DFT results

Crystal	Symmetry	Functional	Result
Ba2AuN	No. 194	r2SCAN meta-GGA	magnetic moment per formula unit 0.00 μB
Cs2Li3YO4	No. 72	DFT (PBE)	net moment per formula unit 0.00 μB
BaCr10O15	No. 64	r2SCAN+U	magnetic moment 0.00 μB per formula unit
Ti2P	P-62m	r2SCAN meta-GGA	magnetic moment 0.00 μB/formula unit